According to DFT (LDA), Sc2GeN (No. 194) has a conventional cell volume (8 atoms) of 116.5 Å³.

According to DFT-r2SCAN, ZrMo2N4 (No. 60) has a unit-cell volume (Z = 4) of 316.4 Å³ and a volume per atom of 11.30 Å³.

At the DFT-PBEsol level, SrSnS3 (No. 62) shows a conventional cell volume of 442.9 Å³, a number of formula units Z of 4 and a volume per atom of 22.15 Å³.

According to PET-MAD-S 1.6 (machine-learned potential), Mg4CdHgZn2S8 (No. 8) has a cell volume of 722.6 Å³, a number of atoms in the cell of 32 and a volume per atom of 22.58 Å³.